Simulation summary

We ran r²SCAN on Na2NiMnO4 (Imma) and found that its net magnetic moment is 1.00 μB/formula unit.
We ran PBEsol+U on Cs2InCrI6 (Fm-3m) (remark: not the ground state) and found that its magnetic moment is 3.0 μB per formula unit.
We ran PBEsol on Sr2RuPbO6 (I4/m) (remark: another spin order may be lower) and found that its total spin moment per formula unit is 2.33 μB.
We ran r2SCAN+rVV10 on ZnAu3GaSe4 (P2/m) (remark: the magnetic order is undecided) and found that its total magnetic moment per formula unit is 0.19 μ_B.
We ran r2SCAN+U on La3FeO5 (Cm) and found that its magnetic moment is 0.00 μB/formula unit.
We ran r²SCAN on scheelite-type CaZnF4 and found that its total spin moment per formula unit is 0.00 μB.
We ran WC on ScPtCoIn (F-43m) (remark: other calculations of this phase find no net moment) and found that its magnetic moment is 1.06 μB per formula unit.
When LuMoO3 (Pnma) is calculated with r2SCAN+U, the total spin moment is 0.00 μB per formula unit.
We ran r²SCAN on TiWGe2Si2 (F222) and found that its net moment is 0.00 μB/formula unit.
We ran r²SCAN on Sc4NiSi8 (Pmm2) and found that its total magnetic moment is 0.00 μB/formula unit.
We ran r²SCAN on InAlO3 (P63/mmc) and found that its net magnetic moment is 0.00 μB per formula unit.
We ran r²SCAN on Ti2Mo3Al5 (Cmmm) and found that its total spin moment is 0.00 μB/formula unit.
When Mn2TlO4 (Pnma) is calculated with PBE+U (remark: another spin order may be lower), the magnetic moment per formula unit is 7.0 μB.
We ran r²SCAN on IrBiSb (P21/c) and found that its magnetic moment is 0.00 μB per formula unit.
We ran r²SCAN on La2AsTe (R-3m) and found that its net magnetic moment is 0.00 μB/formula unit.
We ran r²SCAN on Rb6SnF12 (R-3) and found that its magnetic moment per formula unit is 2.00 μB.